Calculated properties

With r2SCAN+rVV10, we obtain for silver tin antimonide (AgSnSb) [F-43m] (+1.5% uniaxial strain parallel to [001]) an E_strained − E_unstrained of 1.039 meV atom⁻¹ and a longitudinal stress in uniaxial tension (+) or compression (−) of 0.842 GPa.

Calculations on K2YF5 (potassium yttrium pentafluoride) [Pnma] with r²SCAN yield a mean K Bader volume of 18.3 Å3, a mean Y Bader volume of 12.1 Å3 and a mean F Bader volume of 15.7 Å3.

With r²SCAN, we obtain for TiMnP [P-62m] an atomic volume of 12.9 Å^3/atom.

Calculations on a native Ca interstitial in calcium molybdenum oxide (Ca3MoO6) [R-3] with the study of a defect in HSE06 (with r2SCAN's lattice and size correction) yield a donor ionisation energy EC − ED calculated with HSE06 of 0.88 eV and a deepest defect energy level above the VBM or below the CBM, whichever is closer (DFT-HSE06) of 1.18 eV.

With r²SCAN, we obtain for Sb on Ga2AsP(001) an interface energy per unit area of 0.68 J/m².

Calculations on CPO-27-Ni (C8H2Ni2O6) with r2SCAN+rVV10 shifted to the HSE06 gap yield a no(589 nm) of 1.50 and a refractive index at 589 nm for light polarized along c of 1.63.

Calculations on Ta5Fe [P4/mmm] with HSEsol yield a bulk modulus B0 of 197 GPa.

Calculations on intermetallic Sr2In5Al3 [P-4m2] with r²SCAN yield a free-carrier plasma energy without interband screening of 4.05 eV, a lowest principal unscreened plasma frequency of 1.79 eV, a lowest plasmon excitation energy of 11.44 eV, a localised surface plasmon Q factor (−ε1/ε2) for 633 nm light of 0.07, an αs (opaque sample) of 37 % and a light transmittance τv of a 10 nm layer of 15 %.